Formula  Space group  Method  Result
Ti4CBi2  #55  r²SCAN  closest Ti–C contact distance 2.03 angstrom; closest Ti–Bi contact distance 2.82 angstrom
BaSr2GaO  #123  r2SCAN+rVV10  closest Sr–O contact distance 2.55 angstrom; closest Ba–O contact distance 2.72 angstrom; closest Ba–Ga contact distance 3.60 angstrom
Cs3RuF6  #12  r²SCAN  closest Ru–F contact distance 2.00 angstrom; closest Cs–F contact distance 2.84 angstrom
Ba2AgZn3Bi4  #115  r2SCAN+rVV10  closest Zn–Bi contact distance 2.71 angstrom; closest Ag–Bi contact distance 2.92 angstrom; closest Ba–Ag contact distance 3.63 angstrom
K3CaNp2O9  P3m1  r2SCAN+U  closest Np–O contact distance 1.96 angstrom; closest Ca–O contact distance 2.29 angstrom; closest K–O contact distance 2.97 angstrom
ordered Cs1.5K0.5Te  #115  r2SCAN+rVV10  closest Cs–Te contact distance 3.72 angstrom; closest K–Te contact distance 3.72 angstrom